Calculated properties

According to PBEsol, C$_6$HfSi$_5$ (R3) has a frequency of the lowest Γ-point optical mode (negative values denote imaginary frequencies) of 120.8 cm⁻¹, a relative permittivity ε$_r$ (electronic contribution, averaged over directions) of 8.751, a directionally averaged long-wavelength refractive index of 2.958 and a birefringence n$_∥$ − n$_⊥$ relative to the optic axis of 0.094.

At the r²SCAN level, Si (110) covered by CaSi shows a γ$_{int}$ of 0.565 J m⁻².